Simulation summary

We ran DFT (PBE) on cubic Ga3BP4 (#215) and found that its Vickers hardness (empirical estimate) is 9.139 GPa, its longitudinal speed of sound in a polycrystal is 6.731 km/s, its transverse speed of sound in a polycrystal is 3.970 km/s and its elastic Debye temperature is 494.4 K.
We ran PET-OMAD-S (machine-learned potential) on cubic InB3N4 (#215) and found that its Vickers hardness (empirical estimate) is 23.64 GPa, its longitudinal speed of sound in a polycrystal is 9.521 km/s, its transverse speed of sound in a polycrystal is 5.446 km/s and its elastic Debye temperature is 901.0 K.